Computed values

PBE gives a sheet of Sn2STe (+1% biaxial strain in its plane) a computed E$_g$^dir of 0.727 eV. PBEsol gives hexagonal lithium phosphide (under biaxial strain of -1% in the (11-20) plane) a computed E$_g$^dir of 2.015 eV.